Task: estimate the r2SCAN with HSE06 band edges result for the Vac(Si) defect in MgSi2B12 in Pnma (4c site at fractional coordinates (0.08, 0.25, 0.87), growth optimized for forming this defect).
Answer: formation energy with the Fermi level at midgap 3.78 eV

Q: What does r2SCAN+rVV10 give for Cd3ZnSe4(1 0 0) in P-43m (outermost layer a half layer of Cd, subsurface 2 Se)?
A: The mean tensile surface stress (τ11 + τ22)/2 is 0.1 N/m.

Task: estimate the r2SCAN result for Y7Pt3 in P6_3mc.
Answer: density of states at the Fermi level 1.13 per eV per atom

Q: What does HSE06 give for Mg2Cd3S4Te in R3m?
A: The calculated lowest direct band-gap energy E_dir is 1.260 eV and the hole eff. mass (directional harmonic avg.) is 0.465 m_e.

Task: estimate the vdW-DF2 result for YZrPtPd in F-43m.
Answer: frequency of the lowest Γ-point optical mode (negative values denote imaginary frequencies) 51.80 cm^-1

Q: What does PET-OMat-S (machine-learned potential) give for CuCo2CrO4 in C2/m?
A: The Hill-averaged shear modulus GH is 47.01 GPa, the Hill-averaged Young's modulus is 128.2 GPa, the Voigt-Reuss-Hill Poisson ratio ν_VRH is 0.363, the polycrystalline longitudinal sound velocity is 6.116 km/s, the vt (polycrystal) is 2.833 km/s and the Debye temperature ΘD from the average sound velocity is 433.3 K.

Q: What does r2SCAN give for NbFeNiRh in Pmmm?
A: The colour parameter L* is 84, the CIELAB a* (+ red, − green) is 2, the CIELAB b* is -1 and the CIE 1976 a,b chroma is 2.

Q: What does r2SCAN+rVV10 with HSE06 band edges give for interstitial Bi in BiScS3 in P21/m (in the growth that favours it most) (remark: further charges may be stable)?
A: The energy of formation for net charge +3 with the electron chemical potential at the VBM is -2.28 eV, the energy of formation for net charge +2 with the electron chemical potential at the VBM is -0.59 eV, the energy of formation for net charge +1 with the electron chemical potential at the VBM is 1.17 eV and the energy of formation for net charge 0 with the electron chemical potential at the VBM is 2.96 eV.

Task: estimate the r2SCAN result for Cd2HgSe3 in Cc (+1.5% biaxial strain in the (001) plane, other dimensions held).
Answer: average nearest-neighbor distance 2.681 Å, d_min(Hg–first shell) 2.699 Å and distance from Hg to its farthest first-shell neighbor 2.709 Å

Q: What does Stillinger-Weber (force field) give for ZnS in P3m1 (under biaxial strain of +1% in the (10-10) plane)?
A: The strain-induced change in total energy is 1.136 meV/atom and the mean in-plane stress (negative in compression) is 0.931 GPa.

Task: estimate the r2SCAN result for Nb2V5MnSiB4 in P4/mcc.
Answer: shear modulus 189 GPa and tensile modulus 449 GPa

Q: What does r2SCAN give for ZrMnAu2 in P4/nmm?
A: The E_f is -0.4 eV/atom.